Simulation summary

[DFT (r2SCAN)] rutile GeO2 (P42/mnm), As on Ge's site next to Sb on Ge's site: transition level ε(+2/0) measured from the VBM = 2.28 eV
[hybrid DFT (HSE06)] BaO12Sn4Zn3 (Im-3, No. 204), Sn_Zn center (remark: further charges may be stable): transition level ε(+2/+1) measured from the VBM = 2.93 eV, transition level ε(+2/+1) measured down from the CBM = 0.03 eV, transition level ε(+1/0) measured from the VBM = 2.95 eV, transition level ε(+1/0) measured down from the CBM = 0.00 eV
[hybrid DFT (HSE06)] β-Ga2O3, Mg_Ga–V_O pair: transition level ε(+1/−1) measured from the VBM = 3.01 eV, transition level ε(+1/−1) measured down from the CBM = 1.17 eV
[r2SCAN with HSE06 band edges] N2O3Zr3 (Cm, No. 8), N_i center (remark: further charges may be stable): transition level ε(−1/−3) measured from the VBM = 2.50 eV, transition level ε(−1/−3) measured down from the CBM = 1.38 eV
[hybrid DFT (HSE06)] DyPtSb (F-43m, No. 216), Se_Sb center (remark: 4f levels left out): transition level ε(+1/0) measured from the VBM = 0.77 eV, transition level ε(+1/0) measured down from the CBM = 0.00 eV
[r2SCAN+rVV10 with HSE06 band edges] BiSbTe3 (P2/m, No. 10), Sn_Sb center: transition level ε(0/−1) measured from the VBM = 0.00 eV, transition level ε(0/−1) measured down from the CBM = 0.63 eV
[r2SCAN with HSE06 band edges] BaSiF6 (R-3m), Al on Si's site (remark: further charges may be stable): transition level ε(0/−1) measured from the VBM = 2.63 eV, transition level ε(0/−1) measured down from the CBM = 7.53 eV
[hybrid DFT (HSE06)] cordierite (Al4Mg2O18Si5), B_Si center, site 4a at 0 0 0.25 (remark: further charges may be stable): transition level ε(0/−1) measured from the VBM = 1.71 eV, transition level ε(0/−1) measured down from the CBM = 5.01 eV